Computed values

Q: What does r2SCAN meta-GGA give for SrCaAl4Pt2Pb2 (Amm2, No. 38)?
A: The unit cell volume is 447.5 Å³ and the number of formula units Z is 2.

Task: estimate the PBE+D3(BJ) result for Mo4S5TeSe2 (Pm, No. 6).
Answer: unit cell volume (12 atoms) 223.7 Å³

Q: What does HSE06 hybrid DFT give for LaEu3Fe4C4 (I4mm) (remark: doubtful: the cell isn't fully relaxed)?
A: The unit cell volume (Z = 2) is 410.1 Å³.

Task: estimate the r²SCAN+U result for Ni2In2O7 (Fd-3m, No. 227).
Answer: unit cell volume (Z = 8) 883.5 Å³ and volume per atom 10.04 Å³

Task: estimate the r2SCAN meta-GGA result for Ni2AlZr2N5 (Pc, No. 7).
Answer: unit cell volume 865.6 Å³, number of formula units Z 8 and volume per atom 10.82 Å³

Q: What does r2SCAN meta-GGA give for Zr10FeSb5 (I422, No. 97)?
A: The unit cell volume (Z = 2) is 694.1 Å³.

Q: What does optB88-vdW give for Ta4GaSe4S4 (F-43m, No. 216)?
A: The unit cell volume (Z = 4) is 1126 Å³ and the volume per atom is 21.66 Å³.

Task: estimate the DFT (PBEsol) result for InGa3N2As2 (P3m1, No. 156).
Answer: unit cell volume 140.7 Å³ and number of formula units Z 1

Task: estimate the DFT (PBE) result for PbSiCSn (P3m1, No. 156).
Answer: unit cell volume 160.4 Å³, number of atoms in the cell 8 and volume per atom 20.05 Å³

Q: What does DFT-LDA give for Li3SrGaTe4 (P-43m, No. 215)?
A: The unit cell volume is 266.3 Å³ and the number of atoms in the cell is 9.

Task: estimate the r²SCAN+rVV10 result for GaAlP2 (P-4m2, No. 115).
Answer: unit cell volume 81.16 Å³, number of formula units Z 1 and volume per atom 20.29 Å³

Q: What does r2SCAN meta-GGA give for Sr4Mg3 (I4/mmm, No. 139)?
A: The unit cell volume is 562.2 Å³, the number of formula units Z is 2 and the volume per atom is 40.16 Å³.

Task: estimate the r2SCAN meta-GGA result for KNaBeGeBr6 (R3, No. 146).
Answer: unit cell volume (hexagonal axes, Z = 3) 991.4 Å³

Q: What does DFT (PBEsol) give for Pb3ZnSeTe3 (Cm)?
A: The unit cell volume is 500.6 Å³ and the number of formula units Z is 2.

Task: estimate the r²SCAN+U result for Co2InAlO6 (P-1, No. 2).
Answer: unit cell volume 222.0 Å³, number of formula units Z 2 and volume per atom 11.10 Å³

Task: estimate the r²SCAN+U result for MnCrSbO6 (P-42_1m, No. 113).
Answer: unit cell volume 185.9 Å³, number of formula units Z 2 and volume per atom 10.33 Å³

Q: What does r2SCAN meta-GGA give for NaMgP (Pnma)?
A: The unit cell volume (Z = 4) is 239.3 Å³.

Q: What does MACE-MPA-0 (a learned potential that was trained on PBE), at its own relaxed structure and not DFT's give for β-Ge3N4 (P63/m)?
A: The unit cell volume (Z = 2) is 177.2 Å³.

Task: estimate the DFT (PBEsol) result for In2Pb (P-3m1, No. 164).
Answer: unit cell volume (Z = 1) 81.84 Å³

Q: What does r2SCAN meta-GGA give for Rh4CuGa3 (Pmmm, No. 47)?
A: The unit cell volume is 106.2 Å³ and the number of atoms in the cell is 8.

Task: estimate the DFT (PBEsol) result for InAl4P5 (R3m, No. 160).
Answer: unit cell volume (hexagonal axes) 641.7 Å³ and number of formula units Z 3

Task: estimate the r²SCAN+rVV10 result for PtGeS (Pca2_1, No. 29).
Answer: unit cell volume (Z = 4) 203.3 Å³

Task: estimate the DFT (PBE) result for Ta3B2C2 (Immm).
Answer: unit cell volume 144.2 Å³ and number of formula units Z 2

Task: estimate the r2SCAN meta-GGA result for ThBN (Cmcm).
Answer: unit cell volume (12 atoms) 161.6 Å³